Simulation summary

[DFT (PBEsol)] monoclinic PtSeTe [Cm, #8]: volume of the conventional unit cell (Z = 6) = 399.1 Å³
[DFT (PBEsol)] trigonal TiRu3Nb2 [P-3m1, #164]: conventional cell volume = 90.26 Å³, number of formula units Z = 1, volume per atom = 15.04 Å³